r²SCAN gives Rb2AuI [R-3m, rhombohedral] a unit-cell volume (hexagonal axes, Z = 3) of 557.5 Å³.
GGA-PBE gives VNbAsP [Imm2, orthorhombic] a unit-cell volume of 126.0 Å³, a number of formula units Z of 2 and a volume per atom of 15.75 Å³.
r²SCAN gives LiCuAs [F-43m, cubic] a unit-cell volume of 186.1 Å³, a number of formula units Z of 4 and a volume per atom of 15.51 Å³.
PBE+U gives CoVNb2O8 [Cmm2, orthorhombic] a unit-cell volume (24 atoms) of 276.0 Å³ and a volume per atom of 11.50 Å³.
SCAN predicts that MgMo2O7 [P21/c, monoclinic] has a unit-cell volume (Z = 4) of 625.2 Å³.
r2SCAN+rVV10 predicts that GaPoCl [Pnnm] has a unit-cell volume of 357.4 Å³ and a number of formula units Z of 4.
GGA-PBEsol gives InGaSTe [Pm, monoclinic] a unit-cell volume (8 atoms) of 206.3 Å³ and a volume per atom of 25.79 Å³.
r2SCAN+rVV10 predicts that PbTe3 [P4/mmm, tetragonal] has a unit-cell volume of 132.4 Å³ and a number of formula units Z of 1.
PET-MAD-S 1.6+D3(BJ) (machine-learned potential) gives In2GaAlN4 [P3m1] a unit-cell volume of 104.4 Å³ and a number of atoms in the cell of 8.
r²SCAN predicts that Mn2CoSn [Imm2] has a unit-cell volume of 120.6 Å³ and a number of formula units Z of 2.
TM predicts that BeHg3Se2Te2 [Pmm2, orthorhombic] has a unit-cell volume of 227.0 Å³ and a number of formula units Z of 1.
HSE gives Nb2Rh2In [I4/mmm, tetragonal] (remark: doubtful: it relaxed to a cell whose proportions differ from the given one's by over 8%) a unit-cell volume (Z = 2) of 168.3 Å³.
r2SCAN+rVV10 predicts that Y2Cu3As4 [P4mm, tetragonal] has a unit-cell volume (9 atoms) of 160.1 Å³.
r²SCAN gives Pd4Au3Ga [I4/mmm, tetragonal] a unit-cell volume (Z = 2) of 252.3 Å³.
r²SCAN gives Ca3RuInP4 [P4/nmm, tetragonal] a unit-cell volume (18 atoms) of 405.7 Å³.
r²SCAN predicts that Pb2BiF7 [Imm2, orthorhombic] has a unit-cell volume of 304.4 Å³, a number of atoms in the cell of 20 and a volume per atom of 15.22 Å³.